DFT results

At the r2SCAN meta-GGA level, AgCdInSe₃ (C222₁) shows a volume per atom of 28.3 Å³ per atom. According to r2SCAN meta-GGA, CaMgAg₄ (F4̄3m) has a volume per atom of 20.5 Å³ per atom.